With rev-vdW-DF2, we obtain for ordered LiI0.75Cl0.25 (No. 221) a CBM effective mass of 0.38 m_0. Calculations on K2PdC2 (P-3m1) with GLLB-SC yield a CBM effective mass of 0.47 m_0. With GLLB-SC, we obtain for rock-salt CaO (Fm-3m) a CBM effective mass of 0.63 m_0. As measured, CaO (phase not stated) has an electron mass of 0.5 m_e (700 K, Hall mobility). With AM05, we obtain for ordered ZnSe0.5Te0.5 (No. 115) a CBM effective mass of 0.09 m_0.